formula & symmetry & method & absorption of a small sphere in water (400 to 700 nm) [μm²/μm³] & absorption of a small sphere in water (700 to 1350 nm) [μm²/μm³] \\
\hline
Ga$_{2}$RhCa$_{6}$ & P-62m, #189 & r2SCAN & 34 & 5.1 \\
PtMoHf$_{2}$ & Fm-3m, #225 & r2SCAN & 12 & 3.8 \\
Ga$_{2}$AuSr$_{2}$ & C2/m, #12 & r2SCAN & 35 & 6.8 \\
Re$_{3}$As$_{7}$ & Im-3m, #229 & r2SCAN & 4.7 & 1.2 \\
Zr2Pt2Ga & C2/c & r2SCAN & 15 & 4.4 \\
Ta$_{2}$CTe$_{2}$ & R-3m, #166 & r2SCAN+rVV10 & 12 & 4.3 \\
BiPd$_{6}$Sb & P4/mmm, #123 & r2SCAN & 14 & 4.4 \\
ZnTaZr$_{2}$ & P4/mmm, #123 & r2SCAN & 14 & 6.5 \\
Mg2ZrRh3 & P4/mmm & r2SCAN & 19 & 5.7 \\
Pd$_{3}$YCa$_{2}$ & Cmmm, #65 & r2SCAN & 37 & 4.4 \\
Au$_{7}$AgSr$_{2}$ & P-4m2, #115 & r2SCAN & 30 & 6.7 \\
cubic Cr4PdRh & F-43m & r2SCAN & 11 & 3.9 \\
Fe5Zn2Ga & I4/mmm & r2SCAN & 18 & 4.5 \\
CaPtGe & Pnma & r2SCAN & 23 & 6.8 \\
InNiSb & F-43m, #216 & r2SCAN & 13 & 4.5 \\
Ga$_{2}$Zr$_{2}$La & I4/mmm, #139 & r2SCAN & 17 & 8.3 \\